DFT results

γ-Sr2GeSe4, Sb atom occupying a Ge lattice site (Sb_Ge) | DD-RSH-CAM | E(0/+) - E_VBM: 2.29 eV | E_CBM - E(0/+): 1.00 eV | E(−/0) - E_VBM: 2.50 eV | E_CBM - E(−/0): 0.79 eV
P42/mnm TaO2(100) on R-3m Bi2Te3(0001) | r2SCAN+rVV10 | shortest interfacial contact distance: 3.29 Å